Calculations on NaTh2P3 (Immm) with r²SCAN+rVV10 shifted to the HSE06 gap yield a calculated onset–gap separation (E_onset − E_gap) of 0.39 eV, a direct optical absorption onset E_onset at 10 μm⁻¹ of 1.67 eV, an α_dir(589 nm) of 27 per μm and an ideal solar cell efficiency for a 0.5 μm thick absorber with direct absorption only of 18.6 %. With vdW-DF3-opt1, we obtain for In on a lattice site in elemental silver (No. 225) (substituted fraction x = 1/27) (remark: doubtful) an average DOS within approximately ±0.4 eV of the Fermi level of 0.316 states/eV per atom. Calculations on NaBrCl2 (R-3m) with LDA yield an electron band mass of 0.74 m_0. With r²SCAN with HSE06 band edges, we obtain for Li at an interstitial site in NaI₃O₈ (No. 81) (μ_i fixed by the host's decomposition phases) (remark: further charges may be stable) a formation energy ΔE_f with the Fermi level at the center of the bandgap of 1.28 eV. With r²SCAN+rVV10, we obtain for CuAlI₂Cl₂ (No. 5) a valence-band separation E_v1 − E_v2 of 0.04 eV. Calculations on magnesium hafnium nitride (Mg₄HfN₄) (No. 166) with r2SCAN yield a formation energy per atom of -1.05 eV atom⁻¹. With r2SCAN, we obtain for LaSc3 (P-6m2) an ε_2 at 3 eV excluding the intraband (Drude) term of 9.4 and an ε_2 at 5 eV excluding the intraband (Drude) term of 3.7. Calculations on intermetallic Y₃Mg₃Zn₂Ga (No. 189) with r2SCAN yield a ħω_p of 3.01 eV, an RMS Fermi velocity of 3.60 ×10⁵ m/s, a figure of merit ρ_0λ of 20.2 ×10⁻¹⁶ Ω m², a lowest plasma frequency ω_p of 2.55 eV, a largest principal plasma frequency of 3.77 eV and a product of bulk resistivity and mean free path (ρ_0λ) along the optimal axis of 12.5 ×10⁻¹⁶ Ω m². Calculations on strontium magnesium iridium silicide (SrMgIr₂Si) (No. 129) with r2SCAN yield a bare conduction-electron plasma energy E_p of 3.45 eV, a smallest eigenvalue of the unscreened plasma frequency tensor of 2.58 eV, a lowest plasmon energy ħω_pl of 15.31 eV, a solar absorptance α_s (opaque) of 46 %, a luminous transmittance of a 10 nm thick film of 23 % and a hyperbolic bandwidth of 0.00 eV. With r2SCAN, we obtain for Mg2InAl (I4/mmm) a number of electrons in occupied 5s states per In atom of 1.4, a centre of gravity of the occupied In 5s states with respect to the Fermi energy of -5.72 eV, a number of electrons in occupied 5p states per In atom of 2.9, a centre of gravity of the occupied In 5p states with respect to the Fermi energy of -3.16 eV, a number of electrons in occupied 3p states per Al atom of 2.7 and a centre of gravity of the occupied Al 3p states with respect to the Fermi energy of -3.00 eV. Calculations on bismuth magnesium palladium oxide (Bi₂MgPdO₆) (No. 14) (absolute temperature 600 K) with r2SCAN yield a third- to second-order force ratio F_3/F_2 in percent at classical thermal displacements of 21, a percent 4-phonon contribution to τ⁻¹ of heat-carrying phonons of 10 and a coherence contribution to lattice thermal conductivity in percent of 32. With r2SCAN, we obtain for strontium bismuth tin oxide (Sr₇Bi₂Sn₂₃O₃₂) (No. 1) a D_calc of 5.89 g/cc, an energy above the convex hull of competing phases of 118 meV/atom and an E_coh of 4.58 eV atom⁻¹. With r2SCAN, we obtain for Ta2Ir2SnSi (Pm) an electron band mass of 0.31 m_0. Calculations on HfB₂O₅ (No. 14) with PBEsol yield a D_calc of 6.87 g/cc and an energy above the convex hull of competing phases of -31 meV/atom. With r2SCAN, we obtain for the neutral Ga vacancy in intermetallic LaPd₂Ga (No. 62) (Ga-rich conditions) a formation energy E_f of 2.02 eV. Calculations on fluor-topaz (Al₂SiO₄F₂) with HSE06 yield a calculated bandgap energy of 8.08 eV.